P6/mmm TiB2(10-11) on C2/c VS4(11-1) by r2SCAN+rVV10 (remark: this method failed a lab check: work of separation) => work of interfacial separation 2.09 J/m^2
trigonal La2O3(0001)/TiO2(101) (I4_1/amd) junction by r2SCAN+rVV10 => work of interfacial separation 1.61 J/m^2, closest atomic contact across the interface 1.84 Å, potential step due to the interface dipole -1.42 eV
Fm-3m TiC(100) on Pmn21 Te2SO7(010) by r2SCAN+rVV10 (remark: this method failed a lab check: work of separation) => work of interfacial separation 0.208 J/m^2
Bi4Te3(01-15)/LaSeF(10-10) junction by r2SCAN+rVV10 => work of interfacial separation 0.340 J/m^2, closest atomic contact across the interface 2.83 Å, potential step due to the interface dipole 0.0286 eV
Ba(110) coating on Ta2C(0001) (anti-CdI2 type) by r2SCAN+rVV10 => work of separation (WoS) 1.95 J/m^2, work of adhesion (capped at twice the metal surface energy) 0.80 J/m^2, contact angle (CA) 0 deg, interface spacing 3.08 Å
Au(001) coating on Sr-terminated SrZrO3(101) (orthorhombic perovskite type) by r2SCAN+rVV10 (remark: this method failed a lab check: a work of adhesion's change between two substrates) => work of separation (WoS) 0.910 J/m^2, work of adhesion (capped at twice the metal surface energy) 0.906 J/m^2, contact angle (CA) 110 deg
HgF2(100)/BaCu2O2(001) junction by r2SCAN+rVV10 => work of interfacial separation 1.75 J/m^2, closest atomic contact across the interface 1.92 Å
Cr(100)/ZnSe2(100) junction by r2SCAN+rVV10 (remark: this method failed a lab check: work of separation) => work of interfacial separation 2.74 J/m^2
CdCl2(0001)/GeSe(100) junction by r2SCAN+rVV10 => work of interfacial separation 0.23 J/m^2, closest atomic contact across the interface 3.39 Å, potential step due to the interface dipole -0.07 eV
CaZn2As2(0001)/monoclinic HfZrO4(001) [ferroelectric hafnia (100)] junction by r2SCAN+rVV10 => work of interfacial separation 0.82 J/m^2, closest atomic contact across the interface 2.01 Å, potential step due to the interface dipole 0.48 eV
orthorhombic SrZrO3(010)/MgRh2O4(100) junction by r2SCAN+rVV10 => work of interfacial separation 2.24 J/m^2, closest atomic contact across the interface 2.01 Å, potential step due to the interface dipole -0.94 eV
rhombohedral CuAlO2(01-12)/Cs2O(10-14) junction by r2SCAN+rVV10 => work of interfacial separation 0.883 J/m^2, closest atomic contact across the interface 1.76 Å, potential step due to the interface dipole 2.89 eV